LDA predicts that the lanthanum zirconium nickel germanide LaZrNi₂Ge₂ in P3̄m1 has a unit cell volume (Z = 1) of 105.2 Å³ and a volume per atom of 17.54 Å³. r²SCAN predicts that V2Rh5Si in Pbam has a unit cell volume (16 atoms) of 213.4 Å³. LDA gives NbSiC₂ in Pm a unit cell volume of 236.9 Å³ and a number of formula units Z of 5. PET-OMat-S (machine-learned potential) gives Mn2AuZn in P4/mmm (remark: not the ground state) a unit cell volume of 61.29 Å³, a number of formula units Z of 1 and a volume per atom of 15.32 Å³. PBEsol predicts that the rhodium arsenide RhAs₂ in P2₁/c has a unit cell volume of 207.0 Å³ and a number of atoms in the cell of 12. r2SCAN+rVV10 predicts that the yttrium indium hafnium oxide YInHf₂O₇ in Imma has a unit cell volume (Z = 4) of 557.1 Å³. r²SCAN gives MgGeAs2 in I-42d a unit cell volume of 394.6 Å³, a number of formula units Z of 4 and a volume per atom of 24.66 Å³. PET-MAD-S 1.6+D3(BJ) (machine-learned potential) predicts that LaPtI in P-3m1 (remark: doubtful: it relaxed to a cell whose proportions differ from the given one's by over 8%) has a unit cell volume of 192.8 Å³ and a number of formula units Z of 2. HSE06+D3(BJ) gives the zirconium titanium telluride ZrTiTe₄ in C2/m a unit cell volume of 314.0 Å³, a number of atoms in the cell of 12 and a volume per atom of 26.16 Å³. HSE06 predicts that CdBeGe₂As₄ in I4̄ has a unit cell volume of 358.7 Å³, a number of formula units Z of 2 and a volume per atom of 22.42 Å³. PET-OMAD-S (machine-learned potential) predicts that the cadmium zinc sulfide CdZnS₂ in R3m has a unit cell volume (hexagonal axes, 12 atoms) of 262.7 Å³. r2SCAN+rVV10 gives chalcopyrite CuGaTe2 in I-42d a unit cell volume (Z = 4) of 430.6 Å³. PBEsol gives Al₂In₄P₃As₃ in Cm a unit cell volume (24 atoms) of 598.7 Å³. r²SCAN gives Au₂Rb₂SeTe in Amm2 a unit cell volume of 431.7 Å³ and a number of formula units Z of 2. r²SCAN gives Th₄B₁₂O₃₆P₄ in P1̄ a unit cell volume of 780.6 Å³ and a number of formula units Z of 1. SevenNet-l3i5 (machine-learned potential) gives ScPO₄ in Cmcm a unit cell volume of 293.8 Å³ and a number of formula units Z of 4.